DFT results

r²SCAN gives trigonal KLiSO₄ a density of 2.40 g/cm³, an energy above the convex hull of competing phases of -8 meV per atom and a cohesive energy (E_coh) of 4.45 eV atom⁻¹. Measurements on KLiSO4 (P63) find a density of 2.393 g/cm³.
a learned potential, quasi-harmonic to first order, on a structure that the potential relaxed and DFT didn't gives SmZn2Ge2 (I4/mmm) an orientationally averaged coefficient of linear thermal expansion α at room temperature from a machine-learned interatomic potential of 18.8 ppm/°C, a Grüneisen γ (300 K, ML potential) of 1.86, a thermal pressure coefficient αK_T at room temperature (MLIP) of 3.92 MPa/K, an a-axis CTE at room temperature (MLIP) of 15.1 ppm/°C, an α_b (300 K, MLIP) of 15.1 ppm/°C and a coefficient of linear thermal expansion parallel to c at room temperature (machine learning force field) of 26.3 ppm/°C.
GGA-PBE predicts that Cd2HgS2Se (P3m1) has an isotropic shear modulus μ (Hill approximation) of 16.14 GPa, a Young's modulus (Voigt–Reuss–Hill average) of 43.69 GPa, an elastic modulus C11 of 76.70 GPa, an elastic modulus C12 of 38.74 GPa and an elastic modulus C13 of 33.89 GPa.
r²SCAN gives CaAg (P6₃/mmc) a density of 4.32 g/cm³, a cohesive energy (E_coh) of 2.69 eV atom⁻¹ and a DOS at the Fermi level of 0.671 per eV per atom.
r2SCAN+rVV10 gives marcasite FeS2 (Pnnm) a net magnetization of 0.0 μB per atom.
r2SCAN+rVV10 gives NaCaI₃ (R3c) an electron DOS mass of 2.07 m_0, an effective electron mass m_n* in the direction of lowest mass of 0.74 m_0, a m*_e along the heaviest axis of 1.47 m_0, an energy separation to the next conduction band at the CBM of 0.27 eV, a valence-band DOS effective mass of 1.98 m_0 and a lowest hole effective mass in any crystal direction of 1.12 m_0.
r²SCAN predicts that Cs3PO4 (Pnma) has a static dielectric constant κ of 8.
r²SCAN predicts that LuYS₃ (Pnma) has a density of 5.26 g/cm³, an energy above the convex hull of competing phases of 27 meV per atom and a cohesive energy (E_coh) of 5.80 eV atom⁻¹.